Computed values

RhBr3 (C2/m) / r2SCAN+rVV10 / bulk elastic modulus: 26 GPa
Ca3HfZr2N6 (C2/m), interstitial H / r2SCAN with HSE06 band edges / donor ionization energy (1+/0): 0.00 eV
a-Co–Fe–B (60 at.% Co, 30 at.% Fe and 10 at.% B) / r²SCAN (remark: a learned potential made the glass) / specific mass: 8.23 g/cm^3
cubic SrAlO₃ (Pm3̄m), +4.5% shear deformation between [110] and [001] / HSE (remark: without LO-TO splitting) / ω_max(Γ): 637 cm-1
tetragonal DyCu₄Zn₂ (I4/mmm), (312) surface plane / r²SCAN / surface energy σ: 1.5 J/m²
tetragonal zirconium diselenide (ZrSe₂) (P4/nmm), constrained to the PuSe₂ lattice / PBEsol+SOC / density of states within about 0.2 eV of the Fermi energy: 0.555 states/eV per atom
rhombohedral CdGa₄As₄S (R3m) / r2SCAN + spin-orbit coupling (remark: The undoped crystal's own electrons and holes change the coefficient by 10 μV/K or more up to 10¹⁸ per cm³ at 900 K, and the second set's often at heavier doping and lower temperature too. Those values hang on the gap, and on giving electrons and holes the same relaxation time. r2SCAN usually makes a gap too narrow. HSE06 gives these bands a gap of 1.17 eV) / intrinsic electrical conductivity in the a direction divided by the relaxation time at 600 K: 0.0016 ×10¹⁸ per Ω m s / intrinsic electrical conductivity in the a direction divided by the relaxation time at 900 K: 0.035 ×10¹⁸ per Ω m s / undoped electrical conductivity over relaxation time along the c axis at 600 K: 0.0011 ×10¹⁸ per Ω m s / undoped electrical conductivity over relaxation time along the c axis at 900 K: 0.024 ×10¹⁸ per Ω m s
triclinic Rb₂SbBrCl₆ (P1̄) / r2SCAN+rVV10 / ΔE(VB1–VB2): 0.29 eV
Hf2ZrTiSe8 (C2/m), V substituting for Hf, 1 in 8 / HSE06+D3(BJ) / calculated widest gap in the density of states around E_F: 0.430 eV / total magnetic moment per cell: 1 μ_B / maximum local spin moment: 1.891 μ_B
triclinic Dy(IO₃)₃·2H₂O (P1̄) / r2SCAN+rVV10 / oxygen 2p occupation number per atom: 4.9 / occupied O 2p band center relative to the valence band maximum: -2.37 eV
tetragonal RbN₃(101)/zircon-type ZrSiO₄(110) stack / r2SCAN+rVV10 with HSE06 band edges / barrier height for holes going from RbN₃ to ZrSiO₄: 1.35 eV / barrier height for electrons going from ZrSiO₄ to RbN₃: 0.42 eV
orthorhombic Pd₆Ag₅Te (Immm) / r²SCAN / bare conduction-electron plasma energy E_p: 4.07 eV / unscreened plasma energy (minimum over polarisation directions): 3.70 eV / localized surface plasmon resonance quality factor −ε_1/ε_2 at 633 nm: 0.48 / solar absorptance at zero transmittance: 37 % / visible light transmittance of a 10 nm film: 30 % / hyperbolic spectral bandwidth Δ(ħω): 0.00 eV